| Crystal | Symmetry | System | Functional | Remark | Net magnetic moment [μB per atom] |
|---|---|---|---|---|---|
| terbium sesquitelluride (Tb2Te3) | Fddd | - | HSE06 hybrid DFT | 4f moments left out | 0.00 |
| RbCrI3 (100) surface | C2/m | 20.4 Å thick film | DFT (PBEsol) | - | 0.80 |
| CeRuGe3 | Pm-3n | - | r2SCAN meta-GGA | - | 0.00 |
| Tl3WF7 | R3m | - | r2SCAN+U | - | 0.18 |
| IrCo2Cu2Al | Imm2 | - | r2SCAN meta-GGA | - | 0.66 |
| Mn2Pd5Sb | Pbam | - | r2SCAN meta-GGA | - | 0.00 |
| Sr2Pb2CuFeO6 | Pnc2 | - | r2SCAN+U | - | 0.00 |
| TaMo2TcS8 | Cmcm | - | HSE06+D3 | - | 0.00 |
| barium divanadate (Ba2V2O7) | P-1 | - | HSE06 hybrid DFT | - | 0.00 |
| NbCo2 | P6_3/mmc | under uniaxial strain of -1% in the [0001] direction | AM05 | - | 0.27 |
| sodium metatantalate (NaTaO3) | R3c | - | r2SCAN+rVV10 | - | 0.00 |
| V3Mn2Fe | Cmmm | - | r2SCAN meta-GGA | - | 0.19 |
| Mn6CN2 | P-31m | at 10 GPa | r2SCAN meta-GGA | - | 1.59 |
| CaB2C2 | I4/mcm | - | r2SCAN+rVV10 | - | 0.00 |
| Cs3PbCl7 | P4/mbm | - | r2SCAN+rVV10 | - | 0.00 |
| perovskite manganese metatitanate | - | - | HSE06 hybrid DFT | not the ground state | 1.00 |